Computed values

When PrFe2Si2 (I4/mmm) is calculated with DFT (r2SCAN), the unit cell volume (10 atoms) is 167.5 Å³.

We ran r2SCAN+rVV10 on TlZnCl3 (P6_3/mmc) and found that its unit cell volume (10 atoms) is 240.2 Å³ and its volume per atom is 24.02 Å³.

When HfNb2 (P-62m) is calculated with GAM, the unit cell volume (6 atoms) is 119.6 Å³.

We ran r2SCAN+rVV10 on Mg2SnS4 (I-4) and found that its conventional cell volume is 339.4 Å³ and its number of formula units Z is 2.

When SnSi5 (I-4m2) is calculated with DFT (PBEsol), the conventional cell volume is 265.6 Å³, the number of formula units Z is 2 and the volume per atom is 22.14 Å³.

We ran DFT (r2SCAN) on Sr2SnS3F2 (Pnma) and found that its volume of the conventional unit cell is 673.9 Å³ and its number of formula units Z is 4.

When layered hexagonal MgMoN2 is calculated with r2SCAN+rVV10, the unit cell volume is 79.60 Å³, the number of formula units Z is 2 and the volume per atom is 9.950 Å³.

We ran rVV10 on Hf2TiSe3S3 (P1) and found that its volume of the unit cell is 209.9 Å³, its number of atoms in the cell is 9 and its volume per atom is 23.32 Å³.